r2SCAN+D3(BJ) gives TaWS4 in No. 6 a volume of the unit cell of 111.3 Å³ and a number of atoms in the cell of 6.

PBEsol predicts that Sc3AlN4 in No. 12 has a volume of the unit cell (16 atoms) of 168.4 Å³.

r2SCAN+rVV10 gives CaTe in No. 221 a volume of the unit cell (2 atoms) of 59.18 Å³.

r2SCAN predicts that Pt5CdSb in No. 123 has a volume of the unit cell of 122.1 Å³ and a number of atoms in the cell of 7.

PBEsol predicts that TiRh5 in Cmmm has a volume of the unit cell of 164.0 Å³ and a number of atoms in the cell of 12.

r2SCAN+rVV10 gives B1 MnO a volume of the unit cell (8 atoms) of 85.12 Å³.

PBEsol predicts that CaLaInGa in No. 216 has a volume of the unit cell (Z = 4) of 427.6 Å³.

rev-vdW-DF2 gives CeRhAs in Pnma a volume of the unit cell (Z = 4) of 238.3 Å³.

RPBE predicts that Co in Fm-3m has a volume of the unit cell of 44.91 Å³ and a number of atoms in the cell of 4.

HSE06 gives PbGe7O16 in No. 3 a volume of the unit cell of 389.8 Å³ and a number of atoms in the cell of 24.

PBEsol gives WVN2 in No. 187 a volume of the unit cell (4 atoms) of 37.05 Å³.

BEEF-vdW predicts that Ta3W2CN4 in No. 156 has a volume of the unit cell (Z = 1) of 108.1 Å³ and a volume per atom of 10.81 Å³.